Calculations on CoO7Sr3Ta (Aea2, orthorhombic) with DFT (r2SCAN) yield a Néel transition temperature of 236 K, a mean-field transition temperature T$_{MF}$ of 557 K, a Weiss temperature of -495 K, a bandwidth of spin-wave excitations of 87 meV and a fastest spin-wave speed of 33 km s⁻¹. Calculations on BaAg(SO4)2 (C2/m) with DFT (r2SCAN) yield a Néel transition temperature of 14 K, a mean-field transition temperature T$_{MF}$ of 128 K, a Weiss temperature of -125 K, a bandwidth of spin-wave excitations of 67 meV and a fastest spin-wave speed of 52 km s⁻¹. Calculations on lithiomarsturite (LiCa$_2$Mn$_2$Si$_5$O$_{14}$(OH)) with r2SCAN+U yield a Néel transition temperature of 5.2 K, a mean-field transition temperature T$_{MF}$ of 7.9 K, a Weiss temperature of -2.8 K, a bandwidth of spin-wave excitations of 1.1 meV, a fastest spin-wave speed of 0.39 km s⁻¹ and a spin-wave velocity along the slowest direction of 0.15 km s⁻¹. With DFT (r2SCAN), we obtain for CuSeO$_4$ (P2$_1$/m) a Néel transition temperature of 55 K, a mean-field transition temperature T$_{MF}$ of 72 K, a Weiss temperature of -44 K, a bandwidth of spin-wave excitations of 45 meV, a fastest spin-wave speed of 17 km s⁻¹ and a spin-wave velocity along the slowest direction of 8.8 km s⁻¹. Measurements on CuSeO4 (Pnma) find a Néel temperature of 34 K. With DFT (r2SCAN), we obtain for ordered Hf$_{0.25}$Zr$_{0.75}$Fe (P4/mmm) a Néel transition temperature of 552 K, a mean-field transition temperature T$_{MF}$ of 657 K, a Weiss temperature of 325 K, a bandwidth of spin-wave excitations of 367 meV and a spin-wave velocity along the slowest direction of 40 km s⁻¹. Calculations on MnPO4 (P-1) with r2SCAN+U yield a Néel transition temperature of 30 K, a mean-field transition temperature T$_{MF}$ of 50 K, a Weiss temperature of -7.6 K, a bandwidth of spin-wave excitations of 8.1 meV, a fastest spin-wave speed of 3.1 km s⁻¹ and a spin-wave velocity along the slowest direction of 0.59 km s⁻¹. Experimentally, MnPO4 (phase not stated) has a Curie-Weiss temperature of -53 K. Calculations on Ti$_2$FePt (P4/mmm) with DFT (r2SCAN) (remark: With all its spins parallel, the crystal lies 6.3 meV per spin above this order in r2SCAN, which is far less than in the model. So its spins don't follow the model, and none of these values can be relied on) yield a Néel transition temperature of 782 K, a mean-field transition temperature T$_{MF}$ of 1020 K, a Weiss temperature of 822 K and a bandwidth of spin-wave excitations of 346 meV. Calculations on Sr$_3$TiVO$_7$ (I4mm) with DFT (r2SCAN) yield a Néel transition temperature of 103 K, a mean-field transition temperature T$_{MF}$ of 240 K, a Weiss temperature of -234 K, a bandwidth of spin-wave excitations of 144 meV, a fastest spin-wave speed of 61 km s⁻¹ and a spin-wave velocity along the slowest direction of 0.00 km s⁻¹. With r2SCAN+U+rVV10, we obtain for Fe$_2$Cl$_3$F (C2/m) a Néel transition temperature of 13 K, a mean-field transition temperature T$_{MF}$ of 26 K, a bandwidth of spin-wave excitations of 5.6 meV and a fastest spin-wave speed of 0.53 km s⁻¹. Calculations on Na$_4$Ni$_5$O$_{10}$ (P$\bar{1}$) with r2SCAN+U yield a Néel transition temperature of 9.2 K, a mean-field transition temperature T$_{MF}$ of 22 K, a Weiss temperature of -3.9 K, a bandwidth of spin-wave excitations of 12 meV, a fastest spin-wave speed of 1.7 km s⁻¹ and a spin-wave velocity along the slowest direction of 0.51 km s⁻¹. With r2SCAN+U+rVV10, we obtain for Tl$_2$VBr$_4$Cl$_2$ (C2/m) a Néel transition temperature of 3.9 K, a mean-field transition temperature T$_{MF}$ of 11 K and a Weiss temperature of 7.2 K. Calculations on KFe2Mo2O10H3 (C2/m) with r2SCAN+U yield a Néel transition temperature of 8.4 K, a mean-field transition temperature T$_{MF}$ of 25 K, a Weiss temperature of -36 K, a bandwidth of spin-wave excitations of 3.7 meV and a fastest spin-wave speed of 1.4 km s⁻¹. With r2SCAN+U, we obtain for NiTeO$_4$ (Imma) a Néel transition temperature of 28 K, a mean-field transition temperature T$_{MF}$ of 40 K, a Weiss temperature of -1.9 K, a bandwidth of spin-wave excitations of 16 meV, a fastest spin-wave speed of 3.5 km s⁻¹ and a spin-wave velocity along the slowest direction of 2.4 km s⁻¹. Calculations on TlSnVI6 (P312) with r2SCAN+U+rVV10 yield a Néel transition temperature of 185 K, a mean-field transition temperature T$_{MF}$ of 374 K, a Weiss temperature of 374 K and a bandwidth of spin-wave excitations of 145 meV. Calculations on double perovskite Ca2CoWO6 with r2SCAN+U yield a Néel transition temperature of 21 K, a mean-field transition temperature T$_{MF}$ of 29 K, a Weiss temperature of -29 K, a bandwidth of spin-wave excitations of 5.2 meV and a fastest spin-wave speed of 3.3 km s⁻¹. With r2SCAN+U, we obtain for Mg$_2$TaMoO$_6$ (P2$_1$/m) a Néel transition temperature of 28 K, a mean-field transition temperature T$_{MF}$ of 51 K, a Weiss temperature of -50 K, a bandwidth of spin-wave excitations of 9.0 meV, a fastest spin-wave speed of 5.3 km s⁻¹ and a spin-wave velocity along the slowest direction of 1.1 km s⁻¹.